Computed values

| Formula | Symmetry | Theory | Result | experimental value |
|---|---|---|---|---|
| C14 ZrAl2 | P63/mmc | DFT (r2SCAN) | energy above hull 0.0 meV/atom; cohesive energy 4.90 eV/atom; states at Fermi level 0.30 per eV per atom; unenhanced Sommerfeld coefficient 2.13 mJ/(mol K²); density 4.57 g/cm³ | density = 4.561 g/cm³ (X-ray density) |
| La2Ru2Zn | Immm | PBEsol+DMFT | electronic heat capacity coefficient γ 11.295 mJ/(mol K²) | - |
| NH4CN7 | P2_1 | r2SCAN+rVV10 | vibrational entropy (50 K) 20 J/(mol K); vibrational entropy (100 K) 56 J/(mol K); vibrational entropy (200 K) 118 J/(mol K); vibrational entropy (298 K) 169 J/(mol K); vibrational entropy (600 K) 292 J/(mol K); vibrational entropy (1000 K) 413 J/(mol K) | - |
| Ga2O5Zn2 | R3m | DFT (r2SCAN) | isochoric heat capacity (50 K) 25.2 J/(mol K); isochoric heat capacity (100 K) 71.1 J/(mol K); isochoric heat capacity (200 K) 136.8 J/(mol K); isochoric heat capacity (298 K) 172.8 J/(mol K); isochoric heat capacity (600 K) 208.8 J/(mol K); isochoric heat capacity (1000 K) 218.7 J/(mol K) | - |
| Ni2SnZr | P6_3/mmc | PBEsol+DMFT | electronic heat capacity coefficient γ 10.040 mJ/(mol K²) | Ni2SnZr (Heusler, Fm-3m): Sommerfeld coefficient = 8.36 mJ/(mol K²) |
| PdPt3Si4Sr2 | P-4m2 | DFT (r2SCAN) | energy above hull 1 meV/atom; cohesive energy 5.28 eV/atom; states at Fermi level 0.42 per eV per atom; unenhanced Sommerfeld coefficient 9.9 mJ/(mol K²); density 8.87 g/cm³; formation energy with spin-orbit coupling -0.933 eV/atom | - |
| Au3PdY4 | Pmm2 | DFT (r2SCAN) | energy above hull 0.0 meV/atom; cohesive energy 4.81 eV/atom; states at Fermi level 0.64 per eV per atom; unenhanced Sommerfeld coefficient 12.16 mJ/(mol K²); density 9.31 g/cm³; formation energy with spin-orbit coupling -0.980 eV/atom | - |
| wolframite-type NbO4Sc | - | DFT (r2SCAN) | vibrational entropy (50 K) 4.2 J/(mol K); vibrational entropy (100 K) 19.8 J/(mol K); vibrational entropy (200 K) 63.6 J/(mol K); vibrational entropy (298 K) 103.2 J/(mol K); vibrational entropy (600 K) 192.0 J/(mol K); vibrational entropy (1000 K) 264.6 J/(mol K) | - |
| Ga4Ir3Ni | Im-3m | PBEsol+DMFT | electronic heat capacity coefficient γ 10.248 mJ/(mol K²) | - |
| GeTa2V3 | R-3m | DFT (r2SCAN) | energy above hull 31 meV/atom; cohesive energy 5.91 eV/atom; states at Fermi level 0.84 per eV per atom; unenhanced Sommerfeld coefficient 11.82 mJ/(mol K²); density 10.88 g/cm³; formation energy with spin-orbit coupling -0.276 eV/atom | - |
| GaMoTa2 | P4/mmm | DFT (r2SCAN) | energy above hull 92 meV/atom; cohesive energy 6.30 eV/atom; states at Fermi level 0.62 per eV per atom; unenhanced Sommerfeld coefficient 5.84 mJ/(mol K²); density 13.25 g/cm³; formation energy with spin-orbit coupling -0.213 eV/atom | - |
| B3BiF12 | P6_3/m | DFT (r2SCAN) | vibrational entropy (50 K) 45 J/(mol K); vibrational entropy (100 K) 123 J/(mol K); vibrational entropy (200 K) 251 J/(mol K); vibrational entropy (298 K) 352 J/(mol K); vibrational entropy (600 K) 574 J/(mol K); vibrational entropy (1000 K) 762 J/(mol K) | - |
| Ca2Cu9Zn3 | C222 | DFT (r2SCAN) | energy above hull 51 meV/atom; cohesive energy 3.22 eV/atom; states at Fermi level 0.36 per eV per atom; unenhanced Sommerfeld coefficient 11.8 mJ/(mol K²); density 6.98 g/cm³ | - |
| CoGa2Ta | F222 | PBEsol+DMFT | electronic heat capacity coefficient γ 9.460 mJ/(mol K²) | - |
| Sc2Nb4In3C3 | C2/c | DFT (r2SCAN) | energy above hull 0.0 meV/atom; cohesive energy 5.95 eV/atom; states at Fermi level 0.45 per eV per atom; unenhanced Sommerfeld coefficient 12.8 mJ/(mol K²); density 7.05 g/cm³ | - |
| Ag2Mg3Rh2 | Cmmm | DFT (r2SCAN) | energy above hull 63 meV/atom; cohesive energy 3.42 eV/atom; states at Fermi level 0.30 per eV per atom; unenhanced Sommerfeld coefficient 5.04 mJ/(mol K²); density 7.12 g/cm³ | - |